Calculated properties

formula	space group	method	remark	magnetic moment [μB per formula unit]
Sr3MgFe2O9	P3m1	LDA	-	0.00
Ag₂BaGeS₄	Ama2	r2SCAN+rVV10	-	0.00
CuCaO₂	P4/mmm	r2SCAN+U	-	0.00
NdZn2Ge2	I4/mmm	r²SCAN	4f moments left out	0.00
Na5BiO4	Cm	r²SCAN	-	0.00
CdMgTe₂	I4̄2d	HSEsol	-	0.00
CuPO₃	R3	PBE	-	0.00
SnSbSeF3	P1	r²SCAN	-	0.00